Simulation summary

Crystal, Symmetry, Theory, Remark, Result
In₄RhYb, "Pmma, orthorhombic", r²SCAN, -, elastic constant (C11) 116 GPa; elastic constant (C12) 53.8 GPa; elastic constant (C13) 47.0 GPa; elastic constant (C22) 106 GPa; elastic constant (C23) 59.1 GPa; elastic constant (C33) 116 GPa
ordered Sn₀.₅Ge₀.₅S₂, "C2/m, monoclinic", r2SCAN+rVV10, -, elastic constant (C46) -18.6 GPa
ScZn2, Imma, r²SCAN, -, elastic constant (C44) 55.8 GPa; elastic constant (C55) 71.2 GPa; elastic constant (C66) 53.1 GPa
LaPd8P2, C2/m, r²SCAN, -, elastic constant (C44) 62.9 GPa; elastic constant (C55) 64.5 GPa; elastic constant (C66) 45.4 GPa; elastic constant (C15) -0.5 GPa; elastic constant (C25) -7.5 GPa; elastic constant (C35) 19.3 GPa
CaF₁₂Sb₂, "C2, monoclinic", r2SCAN+rVV10 and r2SCAN, -, elastic constant (C46) -4.7 GPa
B₆Nb₂V, "P6/mmm, hexagonal", r²SCAN, -, elastic constant (C11) 641 GPa; elastic constant (C12) 114 GPa; elastic constant (C13) 178 GPa; elastic constant (C33) 449 GPa; elastic constant (C44) 230 GPa
CoPt₃Y₄, "Pmm2, orthorhombic", r²SCAN, -, elastic constant (C11) 121 GPa; elastic constant (C12) 88.7 GPa; elastic constant (C13) 62.4 GPa; elastic constant (C22) 126 GPa; elastic constant (C23) 90.3 GPa; elastic constant (C33) 128 GPa
F₈Sn₂Zr, "C2/m, monoclinic", r2SCAN+rVV10, elastically unstable, elastic constant (C46) 10.3 GPa
CoTe₂Y₆, "Amm2, orthorhombic", r2SCAN+rVV10, -, elastic constant (C44) 30.5 GPa; elastic constant (C55) 50.2 GPa; elastic constant (C66) 50.8 GPa
Na2Zn(SeO4)2·2H2O, P-1, r²SCAN, -, elastic constant (C44) 25.5 GPa; elastic constant (C55) 23.1 GPa; elastic constant (C66) 21.2 GPa; elastic constant (C14) 4.0 GPa; elastic constant (C15) 0.8 GPa; elastic constant (C16) -11.6 GPa
Sc3Zr4Al, Immm, r²SCAN, -, elastic constant (C11) 131 GPa; elastic constant (C12) 56.7 GPa; elastic constant (C13) 56.0 GPa; elastic constant (C22) 142 GPa; elastic constant (C23) 29.6 GPa; elastic constant (C33) 154 GPa
Ba₃Bi₂S₇, "C2/m, monoclinic", r2SCAN+rVV10, -, elastic constant (C11) 64.2 GPa; elastic constant (C12) 18.6 GPa; elastic constant (C13) 19.7 GPa; elastic constant (C22) 75.5 GPa; elastic constant (C23) 18.6 GPa; elastic constant (C33) 73.7 GPa
Ag₃GaIn₂Se₆, "C2, monoclinic", r2SCAN+rVV10, -, elastic constant (C44) 15.8 GPa; elastic constant (C55) 9.0 GPa; elastic constant (C66) 16.6 GPa; elastic constant (C15) 0.0 GPa; elastic constant (C25) 0.0 GPa; elastic constant (C35) -0.1 GPa
C7H8CuIN2O2, P-1, r2SCAN+rVV10, -, elastic constant (C24) -16.3 GPa; elastic constant (C25) 5.1 GPa; elastic constant (C26) -8.3 GPa; elastic constant (C34) -6.9 GPa; elastic constant (C35) -3.8 GPa; elastic constant (C36) -0.5 GPa
anti-PbCl2-type rubidium sulphide, -, r2SCAN+rVV10, -, elastic constant (C44) 5.8 GPa; elastic constant (C55) 9.5 GPa; elastic constant (C66) 10.1 GPa
F₆InPd, "P1̄, triclinic", r²SCAN, -, elastic constant (C45) -0.2 GPa; elastic constant (C46) 2.9 GPa; elastic constant (C56) 19.3 GPa